- Zr2Ni2In in P4/mbm: DFT (PBEsol) volume of the unit cell 167.3 Å³, number of atoms in the cell 10
- trigonal SrCu$_2$As$_2$ in P$\bar{3}$m1: r2SCAN meta-GGA cell volume 103.1 Å³, number of atoms in the cell 5, volume per atom 20.62 Å³
- monoclinic C$_6$F$_6$ in P2$_1$/c: r2SCAN+D3(BJ) (remark: doubtful: two programs disagree under rVV10) volume of the unit cell 287.2 Å³, number of formula units Z 2, volume per atom 11.97 Å³
- orthorhombic V$_2$Ni$_2$Pb in Pmc2$_1$: DFT (PBE) unit cell volume (Z = 2) 148.0 Å³, volume per atom 14.80 Å³